Computed values

[r2SCAN+rVV10 shifted to the HSE06 gap] ordered Cs₀.₅K₁.₅AgAs in #6: computed absorption onset energy minus bandgap = 0.30 eV, direct-transition absorption onset at α = 10 × 10⁴ cm⁻¹ = 2.38 eV, coefficient of direct absorption for 589 nm light = 3.9 per μm, limiting efficiency of a 0.5-micrometre-thick solar cell based on the direct absorption spectrum = 20.9 %
[r2SCAN+rVV10 shifted to the HSE06 gap] CsAsP2Se7 in C2: computed absorption onset energy minus bandgap = 0.37 eV, direct-transition absorption onset at α = 10 × 10⁴ cm⁻¹ = 2.52 eV, coefficient of direct absorption for 589 nm light = 0.00 per μm, limiting efficiency of a 0.5-micrometre-thick solar cell based on the direct absorption spectrum = 12.7 %
[r2SCAN+rVV10 shifted to the HSE06 gap] ZrSnSe₃ in #12: computed absorption onset energy minus bandgap = 0.08 eV, direct-transition absorption onset at α = 10 × 10⁴ cm⁻¹ = 2.00 eV, coefficient of direct absorption for 589 nm light = 18 per μm, limiting efficiency of a 0.5-micrometre-thick solar cell based on the direct absorption spectrum = 29.8 %
[r2SCAN+rVV10 shifted to the HSE06 gap] HfZrS4 in C2/m: computed absorption onset energy minus bandgap = 0.93 eV, direct-transition absorption onset at α = 10 × 10⁴ cm⁻¹ = 2.72 eV, coefficient of direct absorption for 589 nm light = 0.31 per μm, limiting efficiency of a 0.5-micrometre-thick solar cell based on the direct absorption spectrum = 11.4 %
[r2SCAN shifted to the HSE06 gap] LiCuNb2O6 in R3: computed absorption onset energy minus bandgap = 0.02 eV, direct-transition absorption onset at α = 10 × 10⁴ cm⁻¹ = 2.61 eV, coefficient of direct absorption for 589 nm light = 0.00 per μm, limiting efficiency of a 0.5-micrometre-thick solar cell based on the direct absorption spectrum = 13.7 %
[r2SCAN+rVV10 shifted to the HSE06 gap] BiPaS₄ in #10: computed absorption onset energy minus bandgap = 0.37 eV, direct-transition absorption onset at α = 10 × 10⁴ cm⁻¹ = 3.00 eV, coefficient of direct absorption for 589 nm light = 0.00 per μm, limiting efficiency of a 0.5-micrometre-thick solar cell based on the direct absorption spectrum = 6.6 %
[r2SCAN shifted to the HSE06 gap] CaLaPuN₃ in #11: computed absorption onset energy minus bandgap = 0.01 eV, direct-transition absorption onset at α = 10 × 10⁴ cm⁻¹ = 2.03 eV, coefficient of direct absorption for 589 nm light = 17 per μm, limiting efficiency of a 0.5-micrometre-thick solar cell based on the direct absorption spectrum = 32.8 %
[r2SCAN+U shifted to the HSE06 gap] LaCrTiO6 in P-31c: computed absorption onset energy minus bandgap = 0.04 eV, direct-transition absorption onset at α = 10 × 10⁴ cm⁻¹ = 2.14 eV, coefficient of direct absorption for 589 nm light = 7.6 per μm, limiting efficiency of a 0.5-micrometre-thick solar cell based on the direct absorption spectrum = 21.6 %
[r2SCAN+rVV10 shifted to the HSE06 gap] Rb₅Au₃O₂ in #55: computed absorption onset energy minus bandgap = 0.15 eV, direct-transition absorption onset at α = 10 × 10⁴ cm⁻¹ = 3.89 eV, coefficient of direct absorption for 589 nm light = 0.89 per μm, limiting efficiency of a 0.5-micrometre-thick solar cell based on the direct absorption spectrum = 16.2 %
[r2SCAN shifted to the HSE06 gap+SOC] LaBiS₃ in #11: computed absorption onset energy minus bandgap = 0.20 eV, direct-transition absorption onset at α = 10 × 10⁴ cm⁻¹ = 2.19 eV, coefficient of direct absorption for 589 nm light = 9.3 per μm, limiting efficiency of a 0.5-micrometre-thick solar cell based on the direct absorption spectrum = 26.4 %
[r2SCAN+rVV10 shifted to the HSE06 gap] K₂DyTmSe₄ in #10 (remark: 4f levels left out): computed absorption onset energy minus bandgap = 0.83 eV, direct-transition absorption onset at α = 10 × 10⁴ cm⁻¹ = 3.65 eV, coefficient of direct absorption for 589 nm light = 0.00 per μm, limiting efficiency of a 0.5-micrometre-thick solar cell based on the direct absorption spectrum = 1.0 %
[r2SCAN+rVV10 shifted to the HSE06 gap] Ba₃Ag₃InTe₆ in #36: computed absorption onset energy minus bandgap = 0.25 eV, direct-transition absorption onset at α = 10 × 10⁴ cm⁻¹ = 2.42 eV, coefficient of direct absorption for 589 nm light = 5.0 per μm, limiting efficiency of a 0.5-micrometre-thick solar cell based on the direct absorption spectrum = 27.6 %
[r2SCAN shifted to the HSE06 gap] CrGa₃ in #136: computed absorption onset energy minus bandgap = 0.51 eV, direct-transition absorption onset at α = 10 × 10⁴ cm⁻¹ = 1.25 eV, coefficient of direct absorption for 589 nm light = 50 per μm, limiting efficiency of a 0.5-micrometre-thick solar cell based on the direct absorption spectrum = 12.1 %
[r2SCAN+rVV10 shifted to the HSE06 gap] ordered Ba₀.₂₅Ca₀.₇₅Te in #194: computed absorption onset energy minus bandgap = 0.97 eV, direct-transition absorption onset at α = 10 × 10⁴ cm⁻¹ = 3.14 eV, coefficient of direct absorption for 589 nm light = 0.00 per μm, limiting efficiency of a 0.5-micrometre-thick solar cell based on the direct absorption spectrum = 2.4 %
[r2SCAN shifted to the HSE06 gap] Ca₂PF in #59: computed absorption onset energy minus bandgap = 0.02 eV, direct-transition absorption onset at α = 10 × 10⁴ cm⁻¹ = 3.00 eV, coefficient of direct absorption for 589 nm light = 3.8 per μm, limiting efficiency of a 0.5-micrometre-thick solar cell based on the direct absorption spectrum = 24.0 %
[r2SCAN+U shifted to the HSE06 gap] WSb₃(PO₄)₆ in #146: computed absorption onset energy minus bandgap = 0.49 eV, direct-transition absorption onset at α = 10 × 10⁴ cm⁻¹ = 1.71 eV, coefficient of direct absorption for 589 nm light = 0.13 per μm, limiting efficiency of a 0.5-micrometre-thick solar cell based on the direct absorption spectrum = 10.6 %
[r2SCAN shifted to the HSE06 gap] YAgS₂ in #74: computed absorption onset energy minus bandgap = 1.47 eV, direct-transition absorption onset at α = 10 × 10⁴ cm⁻¹ = 3.51 eV, coefficient of direct absorption for 589 nm light = 0.00 per μm, limiting efficiency of a 0.5-micrometre-thick solar cell based on the direct absorption spectrum = 1.2 %
[r2SCAN shifted to the HSE06 gap] Mn₂InCr₃Se₈ in #166: computed absorption onset energy minus bandgap = 0.72 eV, direct-transition absorption onset at α = 10 × 10⁴ cm⁻¹ = 2.02 eV, coefficient of direct absorption for 589 nm light = 12 per μm, limiting efficiency of a 0.5-micrometre-thick solar cell based on the direct absorption spectrum = 14.1 %
[r2SCAN shifted to the HSE06 gap] SrGa2P2 in P63/mmc: computed absorption onset energy minus bandgap = 0.79 eV, direct-transition absorption onset at α = 10 × 10⁴ cm⁻¹ = 2.56 eV, coefficient of direct absorption for 589 nm light = 3.2 per μm, limiting efficiency of a 0.5-micrometre-thick solar cell based on the direct absorption spectrum = 10.7 %
[r2SCAN+rVV10 shifted to the HSE06 gap] Rb₂CaCdP₂ in #72: computed absorption onset energy minus bandgap = 0.34 eV, direct-transition absorption onset at α = 10 × 10⁴ cm⁻¹ = 2.69 eV, coefficient of direct absorption for 589 nm light = 1.0 per μm, limiting efficiency of a 0.5-micrometre-thick solar cell based on the direct absorption spectrum = 16.7 %
[r2SCAN+rVV10 shifted to the HSE06 gap] KYCuBr₆ in #5: computed absorption onset energy minus bandgap = 0.08 eV, direct-transition absorption onset at α = 10 × 10⁴ cm⁻¹ = 2.91 eV, coefficient of direct absorption for 589 nm light = 0.00 per μm, limiting efficiency of a 0.5-micrometre-thick solar cell based on the direct absorption spectrum = 14.0 %
[r2SCAN+rVV10 shifted to the HSE06 gap] BaLaCuSeS₂ in #63: computed absorption onset energy minus bandgap = 0.45 eV, direct-transition absorption onset at α = 10 × 10⁴ cm⁻¹ = 3.74 eV, coefficient of direct absorption for 589 nm light = 0.00 per μm, limiting efficiency of a 0.5-micrometre-thick solar cell based on the direct absorption spectrum = 8.5 %
[r2SCAN+U shifted to the HSE06 gap] CaVO₃ in #2: computed absorption onset energy minus bandgap = 0.22 eV, direct-transition absorption onset at α = 10 × 10⁴ cm⁻¹ = 2.68 eV, coefficient of direct absorption for 589 nm light = 2.4 per μm, limiting efficiency of a 0.5-micrometre-thick solar cell based on the direct absorption spectrum = 21.2 %
[r2SCAN shifted to the HSE06 gap] Fr₂ZnF₅ in #123: computed absorption onset energy minus bandgap = 0.49 eV, direct-transition absorption onset at α = 10 × 10⁴ cm⁻¹ = 3.13 eV, coefficient of direct absorption for 589 nm light = 3.2 per μm, limiting efficiency of a 0.5-micrometre-thick solar cell based on the direct absorption spectrum = 13.0 %